DFT results

Q: What does PBEsol give for CoBaSeSO8 in Cm, No. 8 (remark: another spin order may be lower)?
A: The net magnetic moment is 3.0 μB per formula unit.

Task: estimate the r2SCAN result for ScTlTeO6 in P321, No. 150.
Answer: magnetic moment 0.00 μB/formula unit

Q: What does r2SCAN give for Zn2Cs3F7 in I4/mmm, No. 139?
A: The total spin moment per formula unit is 0.00 μB.

Task: estimate the LDA result for NbTeSe in P6_3mc, No. 186.
Answer: total magnetic moment 0.00 μB/formula unit

Task: estimate the HSE06 result for La24V7O48B in P1, No. 1 (remark: the magnetic order is undecided).
Answer: total magnetic moment 14.00 μB per formula unit

Q: What does r2SCAN give for GdNaSe2 in R-3m, No. 166?
A: The total magnetic moment per formula unit is 0.00 μB.

Task: estimate the r2SCAN result for CoNaGe2O6 in C2/m, No. 12.
Answer: total moment μ_tot 0.00 μB per formula unit

Task: estimate the r2SCAN result for NiBaN in Pnma, No. 62.
Answer: total spin moment 0.00 μB per formula unit